Calculations on MgFeF5 in #14 (T/K = 300) with r2SCAN+U yield a lattice thermal conductivity of 2.3 W/(m K), an isotopically pure lattice thermal conductivity of 2.3 W/(m K), a lattice thermal conductivity in 100 nm grains of 2.1 W/(m K), a lattice thermal diffusivity of 0.83 mm²/s, an isochoric heat capacity of 2.81 MJ/(m³ K) and a heat capacity weighted anharmonic linewidth percent of frequency of 4.6.